DFT results

formula, symmetry, case, functional, remark, substitution energy E_sub [eV]
TiNbCo4Al2, P-4m2, "Ag substituting for Ti, 1 in 4", vdW-DF, doubtful: it includes the strain energy of another functional's geometry, 1.5
HgZn₅Te₆ (mercury zinc telluride), R3, "Br substituting for Te (site 2 of 4), sublattice concentration 1/12", PET-MAD-S 1.6 (machine-learned potential), doubtful: this method may have relaxed the cell to another structure than the given one, 0.2
Bi₂OS₂, Ibam, "As substituting for Bi, sublattice concentration 1/12", r²SCAN, -, 0.4
Al₄Zr₂C₅ (aluminum zirconium carbide), R3̄m, "Ru substituting for Zr, sublattice concentration 1/8", PET-OMAD-S (machine-learned potential), -, 3.8
Zr₆RuTe₂ (zirconium ruthenium telluride), P31m, "P substituting for Te, sublattice concentration 1/6", SOGGA, doubtful: it includes the strain energy of another functional's geometry, -0.9
VRh, P4/mmm, "Ru substituting for V, 1 in 16", r²SCAN, "doubtful: the cells may be in different spin or electronic states, so their differences needn't come from the stated change", 0.1
GeO₂, I4̄, "P substituting for O (site 2 of 2), sublattice concentration 1/24", r²SCAN, -, 4.1
Ca3GeS4, Pmm2, "P substituting for S (next to 2 Ca and 4 Ge), 1 in 16", MS2, doubtful: it includes the strain energy of another functional's geometry, 1.8